DFT results

Formula & Functional & Remark & Result \\
\hline
fcc Pd(100)/monoclinic TaON(111) interface & r2SCAN+rVV10 & this method failed a lab check: work of separation & ideal work of separation 1.93 J m⁻² \\
orthorhombic TiSi(210)/cubic TiC(100) interface & r2SCAN+rVV10 & - & ideal work of separation 2.10 J m⁻²; shortest film–substrate distance 1.90 Å; contact potential -0.20 eV \\
half-Heusler YPtSb(110)/tetragonal CdZnTe$_{2}$(100) [zincblende (110)] interface & r2SCAN+rVV10 & - & ideal work of separation 1.35 J m⁻²; shortest film–substrate distance 2.80 Å; dipole potential step across the interface -0.07 eV \\
Cmcm LaRh(010) on Pbcn W2C(010) & r2SCAN+rVV10 & - & ideal work of separation 3.11 J m⁻²; shortest film–substrate distance 2.09 Å; contact potential -1.92 eV \\